Calculated properties

r²SCAN+rVV10 run on hexagonal Sb₂Te finished: unit cell volume (9 atoms) = 286.1 Å³, volume per atom = 31.79 Å³
r²SCAN+rVV10 run on B₅C₂ (space group #15) finished: unit cell volume = 382.5 Å³, number of atoms in the cell = 56
r²SCAN run on NbV₅Mo₄ (space group #123) finished: unit-cell volume (10 atoms) = 145.6 Å³, volume per atom = 14.56 Å³
GGA-PBEsol run on BaPbSn₄ (space group #191) finished: volume of the conventional unit cell (6 atoms) = 177.5 Å³
r²SCAN run on NaFe₂O₄ (space group #8) finished: cell volume V = 315.6 Å³, number of atoms in the cell = 28, volume per atom = 11.27 Å³
r²SCAN+rVV10 run on NiCoTe3 (space group I41/amd) finished: volume of the unit cell (80 atoms) = 1749 Å³, volume per atom = 21.86 Å³
rigid-ion Morse (force field) run on TiO2 (space group Pna21) finished: unit cell volume = 279.3 Å³, number of atoms in the cell = 12
r²SCAN run on PtTiO₄ (space group #109) finished: volume of the unit cell (24 atoms) = 256.8 Å³
GGA-PBEsol run on RbAlBiH (space group R3m) finished: unit cell volume (hexagonal axes) = 340.2 Å³, number of formula units Z = 3
GGA-PBEsol run on VZn₃Pt₅ (space group #44) finished: cell volume V = 256.8 Å³, number of atoms in the cell = 18
GGA-PBE run on ScGaN₂ (space group #156) finished: unit cell volume = 52.74 Å³, number of formula units Z = 1
HSE run on RbCuSe (space group #63) finished: cell volume V = 381.0 Å³, number of atoms in the cell = 12
r²SCAN+rVV10 run on RbBiMgPdO₆ (space group #182) finished: cell volume (Z = 2) = 336.2 Å³, volume per atom = 16.81 Å³
r²SCAN run on K₄LiSn₂N₃ (space group #157) finished: unit cell volume = 205.0 Å³, number of formula units Z = 1
PET-OMAD-S (machine-learned potential) run on Sc4Zn3AgSn4 (space group Imm2) finished: unit cell volume = 468.3 Å³, number of atoms in the cell = 24
HSE run on MoW₃ (space group #71) finished: volume of the conventional unit cell = 125.8 Å³, number of formula units Z = 2
r²SCAN run on InGa₃As₃Sb (space group #160) finished: volume of the unit cell (hexagonal axes) = 616.8 Å³, number of atoms in the cell = 24, volume per atom = 25.70 Å³
r²SCAN run on IrCu₂Zn (space group #123) finished: unit cell volume (Z = 1) = 50.40 Å³, volume per atom = 12.60 Å³
PBE+D3 run on In₄SbP₃ (space group #215) finished: cell volume (8 atoms) = 228.9 Å³
GGA-PBEsol run on BaIn (space group #139) finished: unit cell volume (Z = 8) = 564.3 Å³
PET-OMat-S (machine-learned potential) run on TlBiCl₆ (space group #166) finished: cell volume (hexagonal axes, 24 atoms) = 852.7 Å³, volume per atom = 35.53 Å³
r²SCAN run on PdPtIn₂ (space group #164) finished: cell volume (16 atoms) = 302.2 Å³
r²SCAN+SOC run on La₂Ir₂Al₂Ga (space group #12) finished: volume of the conventional unit cell (Z = 2) = 291.9 Å³
r²SCAN run on Nb₂MoCN₂ (space group #187) finished: volume of the unit cell (Z = 1) = 64.72 Å³
PET-OMAD-S (machine-learned potential) run on Cs₃K (space group #225) finished: cell volume V = 1557 Å³, number of formula units Z = 4
GGA-PBE run on EuMo₂Si₂B₄ (space group #71) finished: unit cell volume (18 atoms) = 225.5 Å³
HSEsol run on InGaB2As3Sb (space group Cm) finished: unit cell volume = 314.7 Å³, number of atoms in the cell = 16, volume per atom = 19.67 Å³
r²SCAN+D4 run on SbPO₄ (space group #11) finished: unit cell volume (12 atoms) = 163.0 Å³, volume per atom = 13.58 Å³
r²SCAN+rVV10 run on NiIrSe4 (space group P2/m) finished: unit cell volume (6 atoms) = 113.9 Å³
GGA-PBEsol run on NaYS₂ (space group #166) finished: unit cell volume (hexagonal axes, Z = 3) = 265.2 Å³, volume per atom = 22.10 Å³
PET-OMat-S (machine-learned potential) run on Cd₂Zn₈Te₃S₃Se₄ (space group #6) finished: unit cell volume = 507.7 Å³, number of formula units Z = 1
LDA run on nickeline (NiAs) (space group P63/mmc) finished: cell volume = 54.03 Å³, number of atoms in the cell = 4